Cu2 H2 Na1 O10 Se2 (C2/m) / r²SCAN / RMS atomic displacement (Na, a axis, 298 K) 0.194 Å / u_rms(Na) along b at 298 K 0.149 Å / root mean square atomic displacement (Na, ∥ c, 298 K) 0.174 Å / RMS atomic displacement (Cu, a axis, 298 K) 0.101 Å / u_rms(Cu) along b at 298 K 0.089 Å / root mean square atomic displacement (Cu, ∥ c, 298 K) 0.117 Å
Na3SbO4 (P2/c) / r²SCAN / RMS atomic displacement (O, a axis, 298 K) 0.080 Å / u_rms(O) along b at 298 K 0.079 Å / root mean square atomic displacement (O, ∥ c, 298 K) 0.079 Å
B2 Ir2 La1 (Fddd) / r²SCAN / RMS atomic displacement (La, a axis, 298 K) 0.080 Å / u_rms(La) along b at 298 K 0.079 Å / root mean square atomic displacement (La, ∥ c, 298 K) 0.098 Å / RMS atomic displacement (Ir, a axis, 298 K) 0.062 Å / u_rms(Ir) along b at 298 K 0.061 Å / root mean square atomic displacement (Ir, ∥ c, 298 K) 0.062 Å
Ge2 P2 S6 (Pc) / r²SCAN+rVV10 / RMS atomic displacement (Ge, a axis, 298 K) 0.136 Å / u_rms(Ge) along b at 298 K 0.145 Å / root mean square atomic displacement (Ge, ∥ c, 298 K) 0.134 Å / RMS atomic displacement (P, a axis, 298 K) 0.109 Å / u_rms(P) along b at 298 K 0.115 Å / root mean square atomic displacement (P, ∥ c, 298 K) 0.104 Å
Al1 B1 Mg2 O5 (Pbam) / r²SCAN / RMS atomic displacement (B, a axis, 298 K) 0.059 Å / u_rms(B) along b at 298 K 0.059 Å / root mean square atomic displacement (B, ∥ c, 298 K) 0.064 Å / RMS atomic displacement (O, a axis, 298 K) 0.061 Å / u_rms(O) along b at 298 K 0.062 Å / root mean square atomic displacement (O, ∥ c, 298 K) 0.070 Å
strontium iron niobate (P21/c) / r²SCAN+U / RMS atomic displacement (Sr, a axis, 298 K) 0.083 Å / u_rms(Sr) along b at 298 K 0.090 Å / root mean square atomic displacement (Sr, ∥ c, 298 K) 0.084 Å / RMS atomic displacement (Fe, a axis, 298 K) 0.062 Å / u_rms(Fe) along b at 298 K 0.062 Å / root mean square atomic displacement (Fe, ∥ c, 298 K) 0.062 Å
potassium calcium trifluoride (Pnma) / r²SCAN / RMS atomic displacement (F, a axis, 298 K) 0.148 Å / u_rms(F) along b at 298 K 0.154 Å / root mean square atomic displacement (F, ∥ c, 298 K) 0.146 Å
Ba1 Mn1 Nd2 S5 (I4/mcm) / r²SCAN / root mean square atomic displacement (S, ∥ c, 298 K) 0.107 Å / u_rms,⊥c(S, 298 K) 0.106 Å